Al4SbPAs2 in Pm, No. 6 by GFN1-xTB (tight binding) => unit cell volume (8 atoms) 178.8 Å³
K2NaLi3Ni2O4 in C222, No. 21 by DFT (r2SCAN) => unit cell volume 325.4 Å³, number of formula units Z 2
Cs2CdH4 in I4/mmm, No. 139 by r2SCAN+rVV10 => unit cell volume (Z = 2) 275.5 Å³
Be7Sn8BiAs16 in I-4 by DFT (r2SCAN) => unit cell volume (Z = 2) 1501 Å³
Mn5CoP5 in Cmc2_1, No. 36 by r2SCAN+rVV10 => unit cell volume (44 atoms) 591.4 Å³
NbPt in Pmma by DFT (LDA) => unit cell volume (4 atoms) 62.58 Å³
UCo5Si3 in P4/mmm by DFT (r2SCAN) (remark: doubtful: it relaxed to a cell whose proportions differ from the given one's by over 8%) => unit cell volume 116.6 Å³, number of formula units Z 1
Ca3Ag4In2 in C2/m, No. 12 by DFT (PBEsol) => unit cell volume 426.7 Å³, number of formula units Z 2, volume per atom 23.71 Å³
Sc6ZrTiO2 in Cm, No. 8 by DFT (r2SCAN) => unit cell volume 372.1 Å³, number of formula units Z 2, volume per atom 18.61 Å³
Zr2Br5Cl in Amm2, No. 38 by r2SCAN+D3(BJ) => unit cell volume 487.6 Å³, number of formula units Z 2
SnO2 (tin dioxide) in Pnma, No. 62 by DFT (r2SCAN) => unit cell volume (Z = 4) 139.4 Å³
Sc2Ta2BC2 in P1 by HSE03 => unit cell volume 195.6 Å³, number of formula units Z 2